DFT results

H as an interstitial at the interface of Y3Si5(0001) on Si(111), 1.3×10¹⁴ per cm² by r2SCAN (remark: an idealized interface; this method failed its lab check) => E_rel of an interstitial in bulk Si vs. the main interface site 2.49 eV, interfacial interstitial energy relative to the main interface site 0.00 eV, interstitial site energy in the bulk-like region of Y3Si5, referenced to the main interfacial site 0.61 eV
gallium substituted for germanium or silicon at the interface of Si0.5Ge0.5 grown on Si(001), 1.69×10¹⁴ per cm² by HSE06 (remark: the alloy is an ordered stand-in) => energy on the substitutional site in the interior of Si relative to the main interface site 0.31 eV, E(Ge site, 2nd Si0.5Ge0.5 atomic layer) − E(main interface site) 0.06 eV, E(Si site, 2nd Si0.5Ge0.5 atomic layer) − E(main interface site) 0.00 eV, E_rel (Si site, Si0.5Ge0.5 interior, main interface site = 0) -0.06 eV